Simulation summary

Task: estimate the r2SCAN result for tetragonal YUPt₆ [No. 123].
Answer: conventional cell volume (Z = 1) 139.8 Å³ and volume per atom 17.48 Å³

Q: What does SevenNet-0 (machine-learned potential) give for scheelite-type BaMoO₄?
A: The cell volume (Z = 4) is 421.0 Å³.

Task: estimate the r2SCAN result for monoclinic Ni₃AgSn₂Sb [No. 8].
Answer: unit cell volume 241.8 Å³ and number of formula units Z 2

Task: estimate the HSE06 result for tetragonal TaPd₆Zn [No. 123].
Answer: cell volume V 119.4 Å³ and number of atoms in the cell 8

Q: What does HSE06 give for monoclinic Zr₃TaSi₄ [No. 6]?
A: The cell volume V is 134.3 Å³ and the number of formula units Z is 1.

Q: What does LDA give for orthorhombic Nb₅Pd [No. 65]?
A: The cell volume (Z = 2) is 199.2 Å³ and the volume per atom is 16.60 Å³.

Q: What does r2SCAN give for antiperovskite Y₃TlC?
A: The volume of the conventional unit cell is 118.4 Å³, the number of atoms in the cell is 5 and the volume per atom is 23.68 Å³.

Task: estimate the r2SCAN result for orthorhombic Ta₂Al₃Sn [No. 69].
Answer: volume of the unit cell 520.9 Å³ and number of formula units Z 4

Q: What does AM05 give for rhombohedral Mg₃Zn₂S₃Se₂ [No. 160]?
A: The unit cell volume (hexagonal axes) is 681.8 Å³ and the number of formula units Z is 3.

Task: estimate the MACE-MPA-0 (machine-learned potential) result for monoclinic ZrMo₂O₈ [No. 15].
Answer: unit-cell volume 610.1 Å³, number of atoms in the cell 44 and volume per atom 13.87 Å³

Q: What does LDA give for cubic HfZn₃ [No. 221]?
A: The volume of the unit cell is 60.72 Å³ and the number of formula units Z is 1.

Task: estimate the r2SCAN result for orthorhombic Ba₃Ag₃In₈ [No. 71].
Answer: conventional cell volume 780.6 Å³ and number of formula units Z 2